First-principles data

Crystal  Space group  Functional  Remark  Result
AgAs₄Ba₂Cu₂Li  P4̄m2  HSE06  -  cell volume V (10 atoms) 212.2 Å³; volume per atom 21.22 Å³
As₂S₃  R3̄c  PBEsol  -  cell volume V (hexagonal axes) 646.9 Å³; number of formula units Z 6
MgO₃Zn₂  P2/m  rigid-ion Morse (force field)  -  cell volume V 110.5 Å³; number of atoms in the cell 12
BiIn₄P₂Sb  P4̄m2  HISS  -  cell volume V 240.7 Å³; number of formula units Z 1
BiMoO₄  P1̄  r2SCAN  -  cell volume V (Z = 2) 160.9 Å³
HNaO₆V₂  R3  PBEsol  -  cell volume V (hexagonal axes, Z = 3) 323.0 Å³
As₂CuRb₅  R3̄m  PBEsol  -  cell volume V (hexagonal axes) 811.3 Å³; number of formula units Z 3
Ta2InSnS4  P-6m2  PBEsol  -  cell volume V 326.3 Å³; number of formula units Z 2
AlCo₂Ta  Fm3̄m  r2SCAN  -  cell volume V (16 atoms) 207.6 Å³
CuAu-I ordered As₂GaIn  P4̄m2  PBE+D3(BJ)  -  cell volume V 104.1 Å³; number of formula units Z 1
Cd₂STe  P3m1  HSE06  -  cell volume V 241.4 Å³; number of atoms in the cell 8
Mg₂PtZn  P6₃/mmc  r2SCAN+D3(BJ)-ATM  -  cell volume V 139.4 Å³; number of formula units Z 2
As₃Se₄  C2/m  r2SCAN+rVV10  -  cell volume V (14 atoms) 324.0 Å³
AgAl₂Cu₂Ni  P4mm  PBE  -  cell volume V 81.06 Å³; number of formula units Z 1; volume per atom 13.51 Å³
AgO₄Zn₃  P4₂/mnm  r2SCAN  -  cell volume V 200.2 Å³; number of atoms in the cell 16
WAu3  Pmmn  AM05  -  cell volume V 130.9 Å³; number of formula units Z 2
Fe₆GaGe  P4/mmm  r2SCAN  -  cell volume V 96.80 Å³; number of atoms in the cell 8
MoO₂Sc  P2/c  r2SCAN  -  cell volume V 106.4 Å³; number of atoms in the cell 8; volume per atom 13.30 Å³
Ti2Ni3  C2/m  HSEsol  doubtful: it relaxed to a cell whose proportions differ from the given one's by over 8%  cell volume V (Z = 2) 122.0 Å³
CuNb₄  Fmmm  PET-OMAD-S (machine-learned potential)  -  cell volume V 328.2 Å³; number of formula units Z 4
GeHfO₈Sn₂  Cmmm  PBEsol  -  cell volume V (24 atoms) 277.4 Å³
C₇K₂N  P3m1  r2SCAN  -  cell volume V 152.1 Å³; number of atoms in the cell 10
CsIn₂  Imma  PBEsol  -  cell volume V (12 atoms) 415.7 Å³; volume per atom 34.64 Å³
AgNa₄Tl₃  P4̄m2  PET-OMAD-S (machine-learned potential)  -  cell volume V (8 atoms) 193.3 Å³; volume per atom 24.17 Å³